Computed values

With Boltzmann equation in r2SCAN, we obtain for TiGeO4 (Cmmm) a fractional contribution of intermode tunnelling to κ<sub>ph</sub> at T = 300 K from the phonon Boltzmann equation in r2SCAN of 2.54 %, a r2SCAN Boltzmann-transport lattice thermal conductivity anisotropy (highest/lowest direction) at 300 K of 2.14, a minimum principal component of κ<sub>ph</sub>(300 K) from the BTE at the r²SCAN level of 12.87 W/m·K, an average phonon broadening relative to mode frequency at 300 K from the BTE with the r2SCAN functional of 2.34 % and a directionally averaged lattice thermal conductivity κ<sub>L</sub> at 300 K from the r2SCAN phonon BTE of 19.00 W/m·K.
Calculations on CuCdAuSiTe4 (Pc) with Boltzmann equation in r2SCAN+rVV10 yield a fractional contribution of intermode tunnelling to κ<sub>ph</sub> at T = 300 K from the phonon Boltzmann equation in r2SCAN of 28.66 %, a r2SCAN Boltzmann-transport lattice thermal conductivity anisotropy (highest/lowest direction) at 300 K of 1.37, a minimum principal component of κ<sub>ph</sub>(300 K) from the BTE at the r²SCAN level of 0.37 W/m·K and an average phonon broadening relative to mode frequency at 300 K from the BTE with the r2SCAN functional of 6.45 %.
With Boltzmann equation in r2SCAN, we obtain for monoclinic Mg<sub>2</sub>Ge<sub>3</sub>O<sub>8</sub> (C2/m) a fractional contribution of intermode tunnelling to κ<sub>ph</sub> at T = 300 K from the phonon Boltzmann equation in r2SCAN of 2.52 %, a r2SCAN Boltzmann-transport lattice thermal conductivity anisotropy (highest/lowest direction) at 300 K of 1.72, a minimum principal component of κ<sub>ph</sub>(300 K) from the BTE at the r²SCAN level of 14.27 W/m·K, a r2SCAN average phonon linewidth-to-frequency ratio at 300 K of 1.4 % and a directionally averaged lattice thermal conductivity κ<sub>L</sub> at 300 K from the r2SCAN phonon BTE of 19.14 W/m·K.
With Boltzmann equation in r2SCAN, we obtain for chalcopyrite BeGeP<sub>2</sub> a fractional contribution of intermode tunnelling to κ<sub>ph</sub> at T = 300 K from the phonon Boltzmann equation in r2SCAN of 0.00 %, a r2SCAN Boltzmann-transport lattice thermal conductivity anisotropy (highest/lowest direction) at 300 K of 1.05, a minimum principal component of κ<sub>ph</sub>(300 K) from the BTE at the r²SCAN level of 66.38 W/m·K, an average phonon broadening relative to mode frequency at 300 K from the BTE with the r2SCAN functional of 0.20 % and a Tr(κ<sub>L</sub>)/3 (r2SCAN, T = 300 K) of 67.59 W/m·K.
Calculations on trigonal ZnSnN<sub>2</sub> (P3m1) with Boltzmann equation in r2SCAN yield a fractional contribution of intermode tunnelling to κ<sub>ph</sub> at T = 300 K from the phonon Boltzmann equation in r2SCAN of 3.76 %, a r2SCAN Boltzmann-transport lattice thermal conductivity anisotropy (highest/lowest direction) at 300 K of 1.11, a minimum principal component of κ<sub>ph</sub>(300 K) from the BTE at the r²SCAN level of 7.36 W/m·K, an average phonon broadening relative to mode frequency at 300 K from the BTE with the r2SCAN functional of 5.00 % and a Tr(κ<sub>L</sub>)/3 (r2SCAN, T = 300 K) of 7.6 W/m·K.
With Boltzmann equation in r2SCAN+rVV10, we obtain for tetragonal BiIn<sub>3</sub>Te<sub>2</sub> (I4/mmm) a fractional contribution of intermode tunnelling to κ<sub>ph</sub> at T = 300 K from the phonon Boltzmann equation in r2SCAN of 6.37 % and a mean relative phonon linewidth at 300 K (dispersion-corrected r2SCAN) of 3.7 %.
With Boltzmann equation in r2SCAN, we obtain for CuMgInTe3 (Cm) a fractional contribution of intermode tunnelling to κ<sub>ph</sub> at T = 300 K from the phonon Boltzmann equation in r2SCAN of 0.65 %, a r2SCAN Boltzmann-transport lattice thermal conductivity anisotropy (highest/lowest direction) at 300 K of 1.31, a minimum principal component of κ<sub>ph</sub>(300 K) from the BTE at the r²SCAN level of 5.59 W/m·K, an average phonon broadening relative to mode frequency at 300 K from the BTE with the r2SCAN functional of 1.50 %, a directionally averaged lattice thermal conductivity κ<sub>L</sub> at 300 K from the r2SCAN phonon BTE of 6.28 W/m·K and a r2SCAN orientationally averaged lattice thermal conductivity κ<sub>lat</sub> for 20 nm grains at 300 K of 1.57 W/m·K.
With Boltzmann equation in r2SCAN+rVV10, we obtain for tetragonal MgCdZn<sub>2</sub>S<sub>4</sub> (I-42m) a fractional contribution of intermode tunnelling to κ<sub>ph</sub> at T = 300 K from the phonon Boltzmann equation in r2SCAN of 1.08 %, a ratio of the largest to the smallest principal lattice thermal conductivity at 300 K in r2SCAN with van der Waals interactions of 1.17, a minimum over directions of the lattice thermal conductivity (LTC) at 300 K using r²SCAN with a dispersion correction of 9.66 W/m·K, a mean relative phonon linewidth at 300 K (dispersion-corrected r2SCAN) of 1.3 % and a directionally averaged lattice thermal conductivity κ<sub>L</sub> at 300 K from the r2SCAN phonon BTE of 10.76 W/m·K.